Computed values

Crystal, Space group, System, Theory, Remark, Result, experiment
Y3BO3N2, Pmmm, -, r²SCAN, -, D_calc 3.94 g/cc; energy relative to competing phases 218 meV atom⁻¹; E_coh 6.75 eV/atom, -
amorphous Ge20Se64S16, -, -, r²SCAN+rVV10, a learned potential made the glass, material density 3.851 g/cc; modulus of elasticity in tension 12.580 GPa; mean coordination number ⟨r⟩ 2.397; bond length averaged over all bonds 2.334 Å; energy of formation -0.111 eV/atom, -
dysprosium nickel borocarbide, I4/mmm, -, r²SCAN, -, D_calc 8.11 g/cc; energy relative to competing phases -38 meV atom⁻¹; density of states at the Fermi level 0.53 per eV per atom, -
Tl2CdSnTe4, I-42m, -, r²SCAN, -, D_calc 7.03 g/cc; energy relative to competing phases -8 meV atom⁻¹; E_coh 2.59 eV/atom, -
Sc3ZrRu4, Im-3m, -, SCAN, -, D_calc 7.99 g/cc; density of states at the Fermi level 0.60 per eV per atom, -
amorphous Mo60Ni21P19, -, -, r²SCAN, a learned potential made the glass, material density 8.976 g/cc; mean coordination number ⟨r⟩ 12.113; bond length averaged over all bonds 2.718 Å; energy of formation -0.104 eV/atom, -
AgGaSnSe4, I-4, -, r²SCAN+rVV10, -, D_calc 5.44 g/cc; energy relative to competing phases 11 meV atom⁻¹; E_coh 3.40 eV/atom, AgGaSnSe4 (tetragonal): density = 5.419 g/cm³ (calculated from X-ray cell)
non-crystalline Si0.58Al0.42O1.215N0.384, -, -, r²SCAN+rVV10, a learned potential made the glass, material density 2.816 g/cc; modulus of elasticity in tension 140 GPa; mean cation coordination number 4.15; bond length averaged over all bonds 1.733 Å; energy of formation -2.52 eV/atom, -
Ba2LaAg5Se6, C2/m, -, r²SCAN+rVV10, -, D_calc 6.52 g/cc; energy relative to competing phases -9 meV atom⁻¹; E_coh 4.12 eV/atom, -
amorphous Si79Zr16Al5 oxynitride with 46% N, -, -, r²SCAN+rVV10, a learned potential made the glass, material density 3.22 g/cc, -
CaHfGeO5, P-1, without spin polarization, r²SCAN, -, D_calc 5.86 g/cc; E_coh 6.33 eV/atom, -
Ca2Fe2TaN5, Pbam, -, r²SCAN, -, D_calc 6.09 g/cc; energy relative to competing phases 110 meV atom⁻¹; E_coh 5.38 eV/atom, -
Co9Si, R-3m, -, r²SCAN, -, D_calc 8.52 g/cc; energy relative to competing phases 10 meV atom⁻¹; E_coh 4.81 eV/atom; density of states at the Fermi level 0.90 per eV per atom, -
Bi2GeO5, Cmc21, -, r²SCAN+rVV10, -, D_calc 8.26 g/cc; energy relative to competing phases -1 meV atom⁻¹; E_coh 4.52 eV/atom, -
Sc3ZrN4, Cmmm, -, r²SCAN, -, D_calc 5.08 g/cc; energy relative to competing phases -1 meV atom⁻¹; E_coh 6.78 eV/atom; density of states at the Fermi level 0.15 per eV per atom, -
non-crystalline 63SiO2–29.5La2O3–7.5Al2O3 (mol%), -, -, a learned potential, -, mass density ρ_m 4.285 g/cc; number density 68.195 atoms/nm³; mean cation coordination number 5.400, -